First-principles data

Te2SeO7 (Pmn2_1), electrons in the conduction band by HSE06 with spin–orbit coupling -> Seebeck coefficient at 900 K (doping 1e+18 per cm³) -771 μV/K, Seebeck coefficient at 900 K (doping 1e+19 per cm³) -572 μV/K, Seebeck coefficient at 900 K (doping 1e+20 per cm³) -374 μV/K, Seebeck coefficient at 900 K (doping 1e+21 per cm³) -178 μV/K
rhombohedral Sb2Te3(0001) deposited on orthorhombic PdP2O6(210) by r²SCAN+rVV10 with HSE06 band edges -> valence offset (film less substrate) 1.89 eV, conduction offset (film less substrate) -1.85 eV
Cs2Al2O(PO4)2 (P-1) by r2SCAN -> rms displacement at 298 K (P, a) 0.088 Å, rms displacement at 298 K (P, b) 0.106 Å, rms displacement at 298 K (P, c) 0.103 Å, rms displacement at 298 K (O, a) 0.130 Å, rms displacement at 298 K (O, b) 0.142 Å, rms displacement at 298 K (O, c) 0.137 Å
indium tin sulfide In2Sn3S7 (P2_1/m) by r2SCAN -> mean electron mass 0.67 electron masses
iron indium nitride Fe7InN2 (Fm-3m), N interstitial (N_{i}) by r2SCAN -> binding energy of one added N atom -1.31 eV, volume that one added N atom takes up 7.4 Å³, change of the cell's net moment with one N atom added 1.68 μB
intermetallic Th3Pt4Al4 (Immm) by r2SCAN -> states at Fermi level with spin-orbit coupling 0.52 per eV per atom
ordered Zn0.6Hg0.4Te (R3m) by r²SCAN+SOC (remark: doubtful: the gap is so narrow that the bands may be inverted) -> mean electron mass 0.04 electron masses
intermetallic CaAuIn2 (Cmcm) by r2SCAN (remark: without LO-TO splitting) -> top optical phonon 178 cm⁻¹